{"formula": "Ag₂LiCl₆", "sg": "#14", "xc": "r2SCAN+rVV10", "distance to the convex hull [meV per atom]": 46, "crystal binding energy relative to isolated atoms [eV atom⁻¹]": 2.59, "N(E_F) [per eV per atom]": 0.49, "unrenormalized Sommerfeld coefficient γ_0 [mJ/(mol K²)]": 10.35, "crystallographic density D_x [g/cm^3]": 3.59}
{"formula": "ZrCo3B2", "sg": "R-3m", "xc": "r2SCAN meta-GGA", "distance to the convex hull [meV per atom]": 47, "crystal binding energy relative to isolated atoms [eV atom⁻¹]": 5.86, "N(E_F) [per eV per atom]": 0.37, "unrenormalized Sommerfeld coefficient γ_0 [mJ/(mol K²)]": 5.28, "crystallographic density D_x [g/cm^3]": 7.98}
{"formula": "Ag₂Y₃La", "sg": "#123", "xc": "r2SCAN meta-GGA", "distance to the convex hull [meV per atom]": 32, "crystal binding energy relative to isolated atoms [eV atom⁻¹]": 3.86, "N(E_F) [per eV per atom]": 1.08, "unrenormalized Sommerfeld coefficient γ_0 [mJ/(mol K²)]": 15.24, "crystallographic density D_x [g/cm^3]": 6.20}
{"formula": "Ti₆BBi₂", "sg": "#189", "xc": "r2SCAN meta-GGA", "distance to the convex hull [meV per atom]": 0.0, "crystal binding energy relative to isolated atoms [eV atom⁻¹]": 4.69, "N(E_F) [per eV per atom]": 0.34, "unrenormalized Sommerfeld coefficient γ_0 [mJ/(mol K²)]": 7.11, "crystallographic density D_x [g/cm^3]": 7.55, "ΔH_f (incl. SOC) [eV atom⁻¹]": -0.349}
{"formula": "InV2Cl6", "sg": "P-31m", "xc": "r2SCAN+U+rVV10", "distance to the convex hull [meV per atom]": 81, "N(E_F) [per eV per atom]": 0.04, "unrenormalized Sommerfeld coefficient γ_0 [mJ/(mol K²)]": 0.90, "crystallographic density D_x [g/cm^3]": 3.38}
{"formula": "Mg₁₇CaBa", "sg": "#160", "xc": "r2SCAN meta-GGA", "distance to the convex hull [meV per atom]": 11, "crystal binding energy relative to isolated atoms [eV atom⁻¹]": 1.79, "N(E_F) [per eV per atom]": 0.48, "unrenormalized Sommerfeld coefficient γ_0 [mJ/(mol K²)]": 21.5, "crystallographic density D_x [g/cm^3]": 2.00}
{"formula": "Ga₂PtBa₈", "sg": "#12", "xc": "r2SCAN+rVV10", "distance to the convex hull [meV per atom]": 42, "crystal binding energy relative to isolated atoms [eV atom⁻¹]": 3.07, "N(E_F) [per eV per atom]": 0.63, "unrenormalized Sommerfeld coefficient γ_0 [mJ/(mol K²)]": 16.4, "crystallographic density D_x [g/cm^3]": 4.47, "ΔH_f (incl. SOC) [eV atom⁻¹]": -0.329}
{"formula": "BiSrSb₂", "sg": "#123", "xc": "r2SCAN+rVV10", "distance to the convex hull [meV per atom]": 129, "crystal binding energy relative to isolated atoms [eV atom⁻¹]": 3.00, "N(E_F) [per eV per atom]": 0.49, "unrenormalized Sommerfeld coefficient γ_0 [mJ/(mol K²)]": 4.56, "crystallographic density D_x [g/cm^3]": 7.55, "ΔH_f (incl. SOC) [eV atom⁻¹]": -0.486}